Q: What does HSE give for fluoranil [P21/c, No. 14]?
A: The calculated direct band gap is 2.77 eV and the bandgap calculated with spin–orbit coupling (SOC) is 2.74 eV.

Task: estimate the r2SCAN0 result for Zn2CaP2 [P-3m1, No. 164] (at the r2SCAN geometry).
Answer: calculated direct band gap 2.81 eV

Q: What does HSE give for La2SrTe4 [I-42d, No. 122]?
A: The calculated direct band gap is 1.92 eV, the crystallographic density Dx is 6.27 g/cc and the energy relative to the most stable decomposition products is 7 meV per atom.

Task: estimate the HSE result for PaGeO4F [C2/m, No. 12].
Answer: calculated direct band gap 4.83 eV, bandgap calculated with spin–orbit coupling (SOC) 4.76 eV and calculated smallest direct gap including spin–orbit coupling (SOC) 4.76 eV

Task: estimate the HSE result for BaRa2K2O4 [Cm, No. 8].
Answer: calculated direct band gap 2.65 eV and bandgap calculated with spin–orbit coupling (SOC) 2.17 eV

Q: What does HSE give for Mo3Sr2O8 [R3m, No. 160]?
A: The calculated direct band gap is 2.28 eV, the bandgap calculated with spin–orbit coupling (SOC) is 2.28 eV, the crystallographic density Dx is 5.72 g/cc and the energy relative to the most stable decomposition products is 88 meV per atom.

Q: What does HSE give for C16H12Br2CuN4 [P-1, No. 2]?
A: The calculated direct band gap is 2.80 eV.

Q: What does HSE give for Ca3In2(SeO3)6 [R-3c]?
A: The calculated direct band gap is 5.32 eV and the bandgap calculated with spin–orbit coupling (SOC) is 5.27 eV.

Q: What does HSE give for FeP2O7 [Cc]?
A: The calculated direct band gap is 2.20 eV.

Q: What does HSE06+D3 give for PbBi2Te2S2 [R-3m]?
A: The calculated direct band gap is 0.55 eV, the crystallographic density Dx is 7.89 g/cc and the energy relative to the most stable decomposition products is 0 meV per atom.
Experiment gives PbBi2Te2S2 (aleksite, trigonal) a density of 7.8 g/cm³ (calculated from X-ray cell).

Task: estimate the HSE result for Ti2ON2 [P1, No. 1].
Answer: calculated direct band gap 2.03 eV and bandgap calculated with spin–orbit coupling (SOC) 2.03 eV

Task: estimate the r2SCAN+rVV10 result for C21H16O [P-1].
Answer: calculated direct band gap 2.92 eV

Task: estimate the HSE result for Ta7Sr12IO32 [P1, No. 1].
Answer: calculated direct band gap 5.08 eV and crystallographic density Dx 6.05 g/cc

Q: What does HSE give for Zn3Mg4Sb2O12 [C2/c, No. 15]?
A: The calculated direct band gap is 3.63 eV, the bandgap calculated with spin–orbit coupling (SOC) is 3.63 eV and the calculated smallest direct gap including spin–orbit coupling (SOC) is 3.63 eV.

Q: What does r2SCAN+rVV10 give for IrHg2Br8 [C2/m, No. 12]?
A: The calculated direct band gap is 0.30 eV.

Q: What does HSE give for PbSnS3 [Pnma]?
A: The calculated direct band gap is 1.64 eV.
Measurements on it find a band gap of 1.05 eV (orthorhombic).